Simulation summary

With PET-OMat-S (machine-learned potential), we obtain for monoclinic Ba2WAgO6 (#12) a unit cell volume of 308.0 Å³, a number of formula units Z of 2 and a volume per atom of 15.40 Å³.
Calculations on rhombohedral BaTl2As2 (#166) with DFT-PBEsol yield a unit cell volume (hexagonal axes, 15 atoms) of 467.9 Å³ and a volume per atom of 31.20 Å³.
Calculations on hexagonal LaMn2Al3 (#191) with DFT-r2SCAN yield a unit cell volume (6 atoms) of 114.0 Å³ and a volume per atom of 19.00 Å³.
Calculations on BaZnOTe (P63mc) with SCAN+rVV10 yield a unit cell volume of 203.6 Å³ and a number of formula units Z of 2.
Calculations on orthorhombic ordered AuIn0.5Ga0.5 (#59) with DFT-r2SCAN yield a unit cell volume of 163.4 Å³, a number of atoms in the cell of 8 and a volume per atom of 20.43 Å³.
Calculations on tetragonal LaIr2GaGe (#129) with PET-OMat-S (machine-learned potential) yield a volume of the unit cell of 190.8 Å³ and a number of formula units Z of 2.
Calculations on tetragonal MgAg2Sn (#123) with PET-OMAD-S (machine-learned potential) yield a volume of the conventional unit cell (Z = 1) of 75.57 Å³.
Calculations on rock-salt AlAs (Fm-3m) with r2SCAN+D3(BJ) yield a unit cell volume of 143.5 Å³, a number of formula units Z of 4 and a volume per atom of 17.93 Å³.
With EAM (force field), we obtain for rhombohedral Pt4Ag (#166) a volume of the unit cell (hexagonal axes) of 228.4 Å³, a number of formula units Z of 3 and a volume per atom of 15.23 Å³.
Calculations on CuAl (P6/mmm) with SOGGA yield a cell volume V (Z = 3) of 88.32 Å³.
With optB88-vdW, we obtain for tetragonal Ru2CuAl3 (#123) a unit cell volume (Z = 1) of 82.34 Å³.
With DFT-PBEsol, we obtain for monoclinic In2HfSiO7 (#8) a volume of the conventional unit cell of 297.5 Å³ and a number of formula units Z of 2.
Calculations on rhombohedral bismuth selenide (#166) with HSE06+D3 yield a volume of the unit cell (hexagonal axes, 15 atoms) of 408.9 Å³ and a volume per atom of 27.26 Å³.
Calculations on monoclinic Bi2SSeTe (#6) with rev-vdW-DF2 yield a volume of the unit cell of 300.3 Å³ and a number of atoms in the cell of 10.
With CAM-B3LYP, we obtain for tetragonal PdZnF4 (#82) (remark: doubtful: it relaxed to a cell whose proportions differ from the given one's by over 8%) a conventional cell volume (12 atoms) of 186.8 Å³.
Calculations on trigonal Zr2SSeTe2 (#156) with HSE06+D3(BJ) yield a unit cell volume of 151.9 Å³, a number of atoms in the cell of 6 and a volume per atom of 25.32 Å³.